DFT results

AM05 gives K2Hg3Sn2S8 in Aea2 a unit cell volume of 1734 Å³, a number of formula units Z of 4 and a volume per atom of 28.90 Å³. rVV10 gives hexagonal SnZnSe$_{2}$ in P$\bar{6}$m2, #187 a unit cell volume (Z = 2) of 249.2 Å³. DFT (r2SCAN) predicts that Lu2W3O12 in Pm has a unit-cell volume (17 atoms) of 394.1 Å³. DFT (r2SCAN) predicts that monoclinic K$_{3}$MnZr$_{2}$S$_{6}$ in C2/m, #12 has a unit-cell volume (24 atoms) of 548.2 Å³. r2SCAN+rVV10 gives triclinic NbWO$_{5}$(OH) in P1, #1 a cell volume V (9 atoms) of 104.6 Å³. PET-MAD-S 1.6 (machine-learned potential) gives rock-salt indium mononitride a volume of the unit cell (8 atoms) of 100.7 Å³. DFT (r2SCAN) predicts that full-Heusler DyPd2Pb has a conventional cell volume (Z = 4) of 318.9 Å³. DFT-LDA predicts that orthorhombic SnAsGe$_{2}$ in Pmm2, #25 has a unit-cell volume (4 atoms) of 82.45 Å³.